First-principles data

DFT (r2SCAN) predicts that trigonal Zr<sub>3</sub>Ag<sub>2</sub>Zn<sub>4</sub> (space group P-3m1, no. 164) has a V<sub>zz</sub>(Ag) of 4.48 ×10²¹ V/m² and a η<sub>Q</sub>(Ag) of 0.00.
r2SCAN+rVV10 predicts that monoclinic Pb<sub>2</sub>Hf<sub>3</sub>S<sub>8</sub> (space group C2/m, no. 12) has a V<sub>zz</sub>(Pb) of -9.89 ×10²¹ V/m² and a η<sub>Q</sub>(Pb) of 0.89.